HISS gives rhombohedral ordered Mg0.8Zn0.2Se (No. 160) (+3% [1-100] uniaxial strain) a calculated band gap E_g of 3.26 eV. r²SCAN gives ZrO2 with a crystalline W3Y overlayer, with 4.5 O/nm² at the interface (remark: a learned potential made the glass; this method failed its lab check) an effective work function of the metal on the dielectric of 3.505 eV. r2SCAN+rVV10 gives Cmmm Nb5B6(010) on P63mc MgTe(10-10) (remark: this method failed a lab check: work of separation) a work of separation (WoS) of 1.48 J m⁻². GGA-PBEsol gives tetragonal mercury zinc telluride (HgZn2Te3) (No. 119) a Voigt–Reuss–Hill shear modulus of 20.08 GPa, a Young's modulus (Voigt–Reuss–Hill average) of 52.87 GPa, an elastic constant C11 of 79.30 GPa and an elastic constant C12 of 24.82 GPa. PET-OMat-S (machine-learned potential) gives CrB-type YSi (No. 63) (+1.6% [100] uniaxial strain) a strain energy of 1.930 meV per atom and a uniaxial stress σ (positive in tension) of 1.834 GPa. r2SCAN+rVV10 predicts that monoclinic barium tantalum sulfide (Ba2Ta2S7) (No. 12) has a calculated SOC-corrected minimum direct gap of 2.24 eV. r²SCAN gives triclinic Na8Mo2N4SO3 (No. 1) a cell volume per atom of 16.1 Å^3/atom. r²SCAN gives rhombohedral calcium aluminum oxide (Ca3Al2O6) (No. 167) a net spin moment of 0.00 Bohr magnetons per atom.